Crystal  Symmetry  System  Theory  Remark  Result
BiLuO3  Pnma  Bi self-interstitial  DFT-HSE06  further charges may be stable  transition level above valence band (+5/+3) 0.44 eV; transition level below conduction band (+5/+3) 3.52 eV; transition level above valence band (+3/+1) 1.74 eV; transition level below conduction band (+3/+1) 2.22 eV
amorphous Ni44Ta31B18P7  -  -  DFT-r2SCAN  a learned potential made the glass  harmonic heat capacity (100 K) 0.146 J/(g K); harmonic heat capacity (150 K) 0.193 J/(g K); harmonic heat capacity (200 K) 0.222 J/(g K); harmonic heat capacity (250 K) 0.240 J/(g K); harmonic heat capacity (300 K) 0.252 J/(g K); harmonic heat capacity (400 K) 0.267 J/(g K)